Computed values

- C14H10Cl2Fe2O4Si (space group C2/c): r2SCAN+rVV10 E above hull 330 meV per atom, cohesive energy per atom 5.17 eV atom⁻¹, mass density 1.89 g cm⁻³
- Li3In3SiTe4Se4 (space group Pc): r2SCAN+rVV10 mean atomic volume 30 Å3/atom
- InNa4O8Tl3 (space group R-3m): r2SCAN shifted to the HSE06 gap calculated energy difference ΔE (absorption onset minus band gap) 0.70 eV, photon energy at which the direct absorption coefficient reaches 10 μm⁻¹ 3.32 eV, direct absorption coefficient at 589 nm 0.00 per μm, limiting efficiency of a 0.5-micrometre-thick solar cell based on the direct absorption spectrum 7.8 %
- HfPd15Y4 (space group P4/mmm): r²SCAN σ_abs/V for a small spherical nanoparticle in water at λ = 400–700 nm 7.4 μm²/μm³, σ_abs/V for a small spherical nanoparticle in water at λ = 700–1350 nm 4.7 μm²/μm³
- Ga2O8V3 (space group C2/c): r2SCAN+U bulk modulus divided by modulus of rigidity 2.39, longitudinal sound velocity 7.27 km s⁻¹, transverse elastic wave velocity vt 3.77 km s⁻¹, average sound velocity 4.21 km s⁻¹, Debye temperature 568 K, minimum phonon thermal conductivity 1.7 W m-1 K-1
- Co8Rh(1 0 0) surface (space group I4/mmm), 3.7 Å film: r²SCAN calculated E_gap 0.0 eV
- Au4In2La (space group I4/mmm): r²SCAN Fermi-level density of states 0.29 per eV per atom
- bismuth oxyselenide (Bi2O2Se) (space group C2/c), (1 1 0) slab, outermost layer Se, subsurface Bi, from the bulk band edges: HSE06 VBM depth below vacuum 5.3 eV; vs experiment: Bi2O2Se (I4/mmm): surface ionisation energy = 5.1 eV (n-type, valence band level)
- AmF6LiV (space group P-31c): HSE06 maximum magnitude of the atomic-sphere moment μ(Am) 5.55 μ_B, maximum magnitude of the atomic-sphere moment μ(V) 2.17 μ_B
- KPRh2Sb (space group I4mm): r²SCAN ωp 3.23 eV, rms Fermi velocity ⟨v_F²⟩^(1/2) 5.79 ×10⁵ m/s, resistivity–mean free path product (ρλ) 27.8 ×10⁻¹⁶ Ω m², min. plasma freq. 1.11 eV, ωp,max 3.87 eV, product of bulk resistivity and mean free path (ρ0λ) along the optimal axis 19.3 ×10⁻¹⁶ Ω m²
- Ag3BiCd2O6 (space group C2/m), (010) surface, ending in Cd over AgO2: r²SCAN vertical relaxation of surface cadmium (negative towards the centre of the slab) -0.15 angstrom
- AlCo8 (space group I4/mmm): PBEsol+DMFT highest long-lived on-site d-electron moment in the paramagnetic (PM) phase 0.668 μ_B, largest instantaneous d-electron local moment 1.562 μ_B, quasiparticle mass enhancement factor m*/mb 2.023
- Ag3B (space group P6_322): SCAN enthalpy of formation 0.5 eV atom⁻¹
- CaGa2Mg2 (space group I4/mmm): r²SCAN mean atomic volume 23 Å3/atom
- NbO2Sr (space group I4/mmm): r²SCAN net spin moment 0.0 Bohr magnetons per atom
- Cd4TeSe3 (space group R3m): HSE06 with spin–orbit coupling thermoelectric power of the undoped crystal at 600 K with density-of-states scattering -534 μV/K, thermoelectric power of the undoped crystal at 900 K with density-of-states scattering -368 μV/K
- AlLaPdSi2 (space group I-4m2): r²SCAN reflectance at 450 nm 52 %, reflectance at 550 nm 46 %, reflectance at 633 nm 48 %, reflectance at 650 nm 49 %
- Cu2HgSe4Si (space group Pmn2_1): r²SCAN highest lattice vibrational frequency 418 cm^-1, frequency of the uppermost LO branch as q → 0 417 cm^-1, average phonon frequency 158 cm^-1, Debye temperature from the mean phonon frequency 303 K, maximum phonon gap 163 cm^-1, E_ZPE 29.4 meV per atom
- alphaII-vanadium oxyphosphate, Nd dopant on a vanadium site: HSE06 (remark: 4f levels left out) (-1/-2) defect level above the top of the valence band 1.90 eV, (-1/-2) defect level below the bottom of the conduction band 1.20 eV
- CHf2N4 (space group P-3m1), +2% uniaxial strain along [0001], other dimensions held: HSE06 calculated minimum vertical band gap 3.887 eV, total energy per atom referenced to zero strain 5.010 meV per atom, uniaxial tensile stress (negative in compression) 6.883 GPa
- AcNbO6Ra2 (space group C2/m): r²SCAN shortest Nb–O distance 2.01 angstrom, shortest Ac–O distance 2.47 angstrom, shortest Ra–O distance 2.81 angstrom
- Ta3InC2 (space group P63/mmc): r²SCAN colour parameter L* 81, a* coordinate in CIELAB color space -6, b* value 1, C*ab 6
- ordered Cd0.25Zn0.75O (space group P-4m2): BLYP mean atomic volume 14 Å3/atom
- Ge2O5Sr (space group P-1): r²SCAN (remark: without LO-TO splitting) maximum zone-center phonon frequency (no LO-TO splitting) 850 cm^-1